Calculated properties

[revTPSS] MgAg₇ (No. 225): unit cell volume = 538.6 Å³, number of atoms in the cell = 32
[DFT-PBE] carobbiite (potassium fluoride): unit cell volume = 158.6 Å³, number of formula units Z = 4
[WC] MgLaCu₂Sb₂ (No. 164): unit cell volume = 127.7 Å³, number of formula units Z = 1
[r²SCAN+rVV10] La₄NiSn₈ (No. 25): unit cell volume (13 atoms) = 359.7 Å³
[r²SCAN+rVV10] SrCu₂Al₃ (No. 191): unit cell volume = 106.6 Å³, number of formula units Z = 1, volume per atom = 17.76 Å³
[PET-OMat-S (machine-learned potential)] Pb₂CGe (No. 160): unit cell volume (hexagonal axes) = 313.4 Å³, number of atoms in the cell = 12, volume per atom = 26.12 Å³
[MACE-MPA-0 (machine-learned potential)] Cs2NiO2 (I4/mmm): unit cell volume = 275.0 Å³, number of formula units Z = 2, volume per atom = 27.50 Å³
[DFT (r2SCAN)] YRu₂IrB (No. 123): unit cell volume (5 atoms) = 73.10 Å³
[r²SCAN+U] Ag2Ni2O5 (Fmmm): unit cell volume = 397.1 Å³, number of atoms in the cell = 36
[DFT (r2SCAN)] Ca2ZnO3 (Cmc21): unit cell volume (24 atoms) = 351.8 Å³
[r²SCAN+rVV10] CsCu₂SnCl₈ (No. 2): unit cell volume (12 atoms) = 306.7 Å³, volume per atom = 25.56 Å³
[r²SCAN+rVV10] BaInGeH (No. 156): unit cell volume (Z = 5) = 483.2 Å³